Simulation summary

Q: What does AM05 give for tetragonal Zr2Ag [I4/mmm]?
A: The volume of the unit cell (Z = 2) is 123.7 Å³ and the volume per atom is 20.61 Å³.

Q: What does MACE-MPA-0 (machine-learned potential) give for monoclinic CuMn2Se4 [C2/m]?
A: The volume of the unit cell (Z = 2) is 275.8 Å³ and the volume per atom is 19.70 Å³.

Q: What does r²SCAN+U give for triclinic Fe2(SO4)2F3 [P-1]?
A: The volume of the unit cell is 216.8 Å³ and the number of atoms in the cell is 15.

Task: estimate the PBEsol result for CsKNaH2F [I4mm].
Answer: volume of the unit cell (12 atoms) 266.0 Å³ and volume per atom 22.17 Å³

Task: estimate the PBEsol result for orthorhombic Tl2Cu5Te5 [Cmcm].
Answer: volume of the unit cell (Z = 4) 1139 Å³

Task: estimate the Stillinger-Weber (force field) result for orthorhombic HgZn2S3 [Imm2].
Answer: volume of the unit cell 257.1 Å³, number of formula units Z 2 and volume per atom 21.43 Å³

Q: What does r2SCAN give for Ta2CAs [P63/mmc]?
A: The volume of the unit cell (8 atoms) is 113.6 Å³.

Q: What does HISS give for orthorhombic Al2Sn2Se3S [Fmm2]?
A: The volume of the unit cell is 820.9 Å³ and the number of formula units Z is 4.

Task: estimate the HSEsol result for Zr2RhGe [P21/m].
Answer: volume of the unit cell (Z = 2) 146.1 Å³ and volume per atom 18.26 Å³

Task: estimate the MACE-MPA-0 (machine-learned potential) result for Sc2TiN3 [Immm].
Answer: volume of the unit cell (12 atoms) 129.1 Å³

Task: estimate the PET-OMat-S (machine-learned potential) result for orthorhombic LaMn2SiN [Cmcm] (remark: not the ground state).
Answer: volume of the unit cell 294.4 Å³ and number of atoms in the cell 20

Task: estimate the PET-MAD-S 1.6 (machine-learned potential) result for hexagonal AuCoO2 [P6_3/mmc].
Answer: volume of the unit cell (Z = 2) 87.52 Å³